First-principles data

When Ta4PtNi [P4/mcc, #124] is calculated with r2SCAN+rVV10, the cell volume V is 196.7 Å³ and the number of atoms in the cell is 12. When ScInN2 [P4/mmm] is calculated with PET-OMAD-S (machine-learned potential), the unit-cell volume is 47.66 Å³ and the number of atoms in the cell is 4. When PTeO4F [Ima2, #46] is calculated with r2SCAN+rVV10, the volume of the unit cell (Z = 4) is 394.2 Å³. We ran r2SCAN+rVV10 on Bi16Ge16TcTe47 [P1, #1] and found that its volume of the unit cell is 2687 Å³ and its number of atoms in the cell is 80. We ran LDA on GaB2 [P6/mmm] and found that its unit cell volume (Z = 1) is 27.27 Å³. When LiAg2AsTeS3 [Pmn2_1, #31] is calculated with r2SCAN, the volume of the unit cell is 386.4 Å³ and the number of formula units Z is 2. We ran vdW-DF on Sn2OBr2 [C2/m, #12] (remark: doubtful: it relaxed to a cell whose proportions differ from the given one's by over 8%) and found that its conventional cell volume (Z = 4) is 680.4 Å³. When SiMoN2 [R-3m, #166] is calculated with PET-OMAD-S (machine-learned potential), the volume of the unit cell (hexagonal axes, 12 atoms) is 105.4 Å³. When Bi2TeSe2 [C2/m] is calculated with PET-OMat-S+D3(BJ) (machine-learned potential), the unit-cell volume is 602.2 Å³ and the number of formula units Z is 4. We ran PET-MAD-S 1.6 (machine-learned potential) on Cs4In4Po3Te [Cm] and found that its conventional cell volume is 1058 Å³ and its number of formula units Z is 2. When InAlNSb [P3m1, #156] is calculated with SevenNet-l3i5 (machine-learned potential), the volume of the unit cell (Z = 1) is 89.90 Å³ and the volume per atom is 22.47 Å³. We ran r2SCAN on Sc4Ag2CuAl [R-3m, #166] and found that its volume of the conventional unit cell (hexagonal axes, 24 atoms) is 459.5 Å³. We ran r2SCAN+U on NaMn2Cl6 [C2/m, #12] and found that its unit cell volume is 430.4 Å³, its number of formula units Z is 2 and its volume per atom is 23.91 Å³. We ran r2SCAN+rVV10 on LiBeP [P4/nmm, #129] and found that its volume of the unit cell (6 atoms) is 77.64 Å³ and its volume per atom is 12.94 Å³. When HfFeCu2 [P-4m2, #115] is calculated with r2SCAN, the unit cell volume is 661.9 Å³ and the number of atoms in the cell is 48. When cubic double perovskite Sr2ZnWO6 is calculated with PBEsol, the volume of the unit cell (40 atoms) is 497.8 Å³ and the volume per atom is 12.45 Å³.